Simulation summary

FeTi2Te4 in C2/m | PBEsol | elastic Debye temperature: 321.1 K
In2B2PSb3 in P-4m2 | N12 | elastic Debye temperature: 283.9 K
RbTlO in R3m | LDA | elastic Debye temperature: 174.5 K
Sc2SbS in R-3m | r2SCAN | elastic Debye temperature: 398.0 K
Ba3STe2 in I4/mmm | PBEsol | elastic Debye temperature: 194.3 K
Ag₂Ga₂GeO₆ in C2/m, #12 | B3LYP | elastic Debye temperature: 363.3 K
AsCsP₂Zn₄ in P4/mmm, #123 | HSE06 | elastic Debye temperature: 259.4 K
Al₄As₃GaN₂ in I-4m2, #119 | SG4 | elastic Debye temperature: 443.1 K